Q: What does r²SCAN give for Sc2NbO5 [P-1, triclinic]?
A: The ρ is 4.78 g/cm^3, the energy above the lowest-energy combination of other phases is 51 meV per atom and the cohesive energy (E_coh) is 7.02 eV atom⁻¹.

Task: estimate the r²SCAN result for CaHf3N4 [R-3m, rhombohedral].
Answer: ρ 10.72 g/cm^3, energy above the lowest-energy combination of other phases 12 meV per atom, cohesive energy (E_coh) 6.90 eV atom⁻¹ and total DOS at the Fermi energy 0.19 per eV per atom

Task: estimate the r²SCAN result for Co2Pt9 [C2/m, monoclinic].
Answer: ρ 19.20 g/cm^3, energy above the lowest-energy combination of other phases 13 meV per atom, cohesive energy (E_coh) 5.60 eV atom⁻¹ and total DOS at the Fermi energy 0.96 per eV per atom

Task: estimate the r2SCAN+rVV10 result for Sr2Ca3As3 [P6_3/mcm, hexagonal].
Answer: ρ 3.77 g/cm^3

Task: estimate the r²SCAN result for LuNi2 Laves phase [Fd-3m, cubic].
Answer: ρ 11.31 g/cm^3, energy above the lowest-energy combination of other phases -30 meV per atom, cohesive energy (E_coh) 5.01 eV atom⁻¹ and total DOS at the Fermi energy 0.57 per eV per atom

Task: estimate the r2SCAN+U+rVV10 result for Ni4(PO4)3 [I-42d].
Answer: ρ 4.50 g/cm^3, energy above the lowest-energy combination of other phases 38 meV per atom and total DOS at the Fermi energy 0.36 per eV per atom

Task: estimate the r2SCAN+rVV10 result for amorphous Al72B28 oxynitride with 36% N (remark: a learned potential made the glass).
Answer: mass density 2.872 g/cm^3, Young's modulus (Y) 159.097 GPa, mean cationic coordination number ⟨CN⟩ 3.977, average bond length d_avg 1.754 angstrom and formation energy relative to the pure elements -2.324 eV atom⁻¹

Q: What does HSE06+D3 give for AgGaP2Se4S2 [C2, monoclinic]?
A: The ρ is 4.454 g/cm^3, the average distance from each atom to its closest neighbor is 2.221 angstrom, the lattice constant a is 6.241 angstrom, the cell length b is 10.89 angstrom, the lattice parameter c is 7.086 angstrom and the angle between the a and c axes of the conventional cell is 106.3 degrees.

Task: estimate the r2SCAN+rVV10 result for glassy Al0.7Hf0.16Si0.14O1.65 (remark: a learned potential made the glass).
Answer: mass density 4.351 g/cm^3, Young's modulus (Y) 151.541 GPa, mean cationic coordination number ⟨CN⟩ 4.852, average bond length d_avg 1.853 angstrom and formation energy relative to the pure elements -3.261 eV atom⁻¹

Q: What does r²SCAN give for PbBiSc5Ti11O32 [Cm]?
A: The ρ is 4.42 g/cm^3 and the cohesive energy (E_coh) is 6.60 eV atom⁻¹.

Q: What does r²SCAN give for SrPb5Te6 [C2/m, monoclinic]?
A: The ρ is 7.370 g/cm^3, the average distance from each atom to its closest neighbor is 3.262 angstrom, the lattice constant a is 8.050 angstrom, the cell length b is 13.94 angstrom, the lattice parameter c is 8.046 angstrom and the angle between the a and c axes of the conventional cell is 109.5 degrees.

Task: estimate the r2SCAN+rVV10 result for amorphous Al58Si24Zr18 oxide (remark: a learned potential made the glass).
Answer: mass density 3.444 g/cm^3, Young's modulus (Y) 125.981 GPa, mean cationic coordination number ⟨CN⟩ 4.762, average bond length d_avg 1.855 angstrom and formation energy relative to the pure elements -3.211 eV atom⁻¹

Q: What does r2SCAN+rVV10 give for glassy Si0.64Zn0.24Ti0.12O1.76 (remark: a learned potential made the glass)?
A: The mass density is 2.85 g/cm^3.

Task: estimate the r²SCAN result for NaLi2AgSr2S4 [Cm, monoclinic].
Answer: ρ 3.364 g/cm^3, average distance from each atom to its closest neighbor 2.662 angstrom, lattice constant a 15.82 angstrom, cell length b 4.270 angstrom, lattice parameter c 7.395 angstrom and angle between the a and c axes of the conventional cell 117.7 degrees

Task: estimate the r²SCAN result for Ca2GaSnN3 [Cmc21].
Answer: ρ 4.98 g/cm^3, energy above the lowest-energy combination of other phases 82 meV per atom and cohesive energy (E_coh) 4.21 eV atom⁻¹

Task: estimate the r²SCAN result for amorphous Ni61Nb21B9Ta9 (remark: a learned potential made the glass).
Answer: mass density 9.768 g/cm^3 and formation energy relative to the pure elements -0.160 eV atom⁻¹

Task: estimate the r2SCAN+U result for SrCu3Al2Os2O12 [Pn-3, cubic].
Answer: ρ 7.58 g/cm^3

Q: What does HSE06+D3 give for Cd(OH)Cl [R-3m]?
A: The ρ is 4.47 g/cm^3.

Task: estimate the r²SCAN result for KSbO3-type La3Ir3O11.
Answer: ρ 9.06 g/cm^3

Q: What does r²SCAN give for Au7Sn [Fm-3m, cubic]?
A: The ρ is 17.09 g/cm^3, the average distance from each atom to its closest neighbor is 2.952 angstrom, the lattice constant a is 8.349 angstrom and the mean bond length between the Au site and its 12 nearest neighbours is 2.952 angstrom.

Task: estimate the r²SCAN result for PtHg3 [Cmmm, orthorhombic].
Answer: ρ 14.16 g/cm^3, cohesive energy (E_coh) 1.80 eV atom⁻¹ and total DOS at the Fermi energy 0.322 per eV per atom

Q: What does r²SCAN give for Ni27Cu5Ge31B2 [Pm, monoclinic]?
A: The ρ is 7.98 g/cm^3, the energy above the lowest-energy combination of other phases is 67 meV per atom, the cohesive energy (E_coh) is 4.43 eV atom⁻¹ and the total DOS at the Fermi energy is 0.36 per eV per atom.

Task: estimate the r2SCAN+rVV10 result for Bi2RuO5 [Pnma, orthorhombic].
Answer: ρ 8.13 g/cm^3, energy above the lowest-energy combination of other phases 149 meV per atom and cohesive energy (E_coh) 4.41 eV atom⁻¹

Q: What does r2SCAN+rVV10 give for Ruddlesden-Popper Ba2ZrO4?
A: The ρ is 6.08 g/cm^3, the energy above the lowest-energy combination of other phases is -8 meV per atom and the cohesive energy (E_coh) is 6.57 eV atom⁻¹.